Calculations on the 121Sb Mössbauer parameters of Bi4Sb2S9 (C2/c, #15) with r²SCAN+rVV10 yield a Sb Mössbauer isomer shift with respect to InSb of -6.30 mm/s, a Sb quadrupole coupling constant of 7.67 mm/s, an EFG tensor eigenvalue Vzz for Sb of -17.5 ×10²¹ V/m² and a Sb quadrupolar asymmetry parameter ηQ of 0.30.